Computed values

At the r2SCAN+rVV10 level, Nb7Mn6 (space group R-3m) (remark: other calculations of this phase find no net moment) shows a total spin moment of 10.83 μB/formula unit. At the r2SCAN meta-GGA level, NdPt3Si2 (space group #74) (remark: 4f moments left out) shows a net magnetic moment of 0.29 μB/formula unit. At the GGA-PBEsol level, Cu2MgSiTe4 (space group #121) shows a net moment of 0.00 μB/formula unit. At the HSE06 hybrid DFT level, Ba2Pt2S (space group #166) shows a magnetic moment of 0.00 μB/formula unit. At the r2SCAN meta-GGA level, AlCa3Cu3Nd3O12 (space group #129) (remark: 4f moments left out) shows a total spin moment per formula unit of 0.00 μB. According to r2SCAN+rVV10, NaRhTe2 (space group #164) has a total spin moment per formula unit of 0.00 μB. According to r2SCAN meta-GGA, Lu2WO6 (space group P312) has a net magnetic moment of 0.00 μB/formula unit. According to HSE06+D3, C14 Mn2Ta (remark: in its own antiferromagnetic order) has a magnetic moment per formula unit of 0.00 μB. According to r2SCAN meta-GGA, Zn17CrW18N36 (space group C2/m) (remark: the magnetic order is undecided) has a total magnetic moment per formula unit of 4.00 μB. At the PBE+D3(BJ) level, MoReTe4 (space group P-6m2) (remark: another spin order may be lower) shows a magnetic moment of 0.54 μB/formula unit. At the r2SCAN meta-GGA level, NaO6SbV2 (space group #99) shows a net magnetic moment of 0.00 μB per formula unit. According to r2SCAN meta-GGA, Ca8PdSnO12 (space group R-3) has a magnetic moment of 0.00 μB per formula unit. According to GGA-PBEsol, Fe5MnP (space group #123) (remark: doubtful; another spin order may be lower) has a total magnetic moment of 4.66 μB/formula unit. At the r2SCAN+rVV10 level, IrO4Sn (space group #65) shows a magnetic moment per formula unit of 0.00 μB. According to GGA-PBEsol, Mg3Sb2 (space group P31m) has a net magnetic moment per formula unit of 0.00 μB. According to HSE06 hybrid DFT, Ca2Cl6Mn (space group #148) (remark: another spin order may be lower) has a magnetic moment of 5.00 μB per formula unit. According to r2SCAN meta-GGA, HoPd2Sn (space group #225) (remark: 4f moments left out) has a total spin moment of 0.00 μB per formula unit. According to HSE06 hybrid DFT, YSc2N3 (space group P-3m1) has a net magnetic moment of 0.00 μB/formula unit. At the GGA-PBEsol level, C4Hf6Sn3 (space group #194) shows a magnetic moment of 0.00 μB/formula unit. According to r2SCAN meta-GGA, BeCrLi2O4 (space group #20) (remark: another spin order may be lower) has a total magnetic moment of 2.0 μB/formula unit. At the r2SCAN meta-GGA level, CsF3Pt (space group #221) shows a magnetic moment of 0.00 μB/formula unit. According to r2SCAN+rVV10, As2Ge3Se3 (space group #1) has a net moment of 0.00 μB/formula unit. At the r2SCAN meta-GGA level, Cd2K2O3 (space group #14) shows a magnetic moment of 0.00 μB/formula unit. At the r2SCAN meta-GGA level, FeIr6Mg (space group #123) shows a total spin moment of 0.00 μB per formula unit. According to r2SCAN meta-GGA, O6Se2Y (space group #14) has a net moment of 0.00 μB/formula unit. At the r2SCAN meta-GGA level, C3SiTi4 (space group #166) shows a magnetic moment of 0.00 μB per formula unit. At the DFT-LDA level, C12H12Cl4CuN2 (space group P-1) (remark: doubtful: the run may have ended in a false, metastable or unconverged electronic or spin state) shows a total magnetic moment of 0.00 μB/formula unit. At the HSE06 hybrid DFT level, Ba2NiSeO6 (space group P63mc) shows a net magnetic moment of 0.00 μB per formula unit. According to HSE06 hybrid DFT, Co2Pt (space group #139) has a magnetic moment per formula unit of 4.40 μB. According to HSE06 hybrid DFT, AuI2Tl (space group #84) has a net moment of 0.00 μB per formula unit. At the revPBE level, CoNi2Fe2 (space group I4/mmm) (remark: another spin order may be lower) shows a magnetic moment per formula unit of 8.50 μB. According to r2SCAN+SOC, half-Heusler PtSnU (remark: other calculations of this phase find no net moment) has a total spin moment per formula unit of 1.91 μB.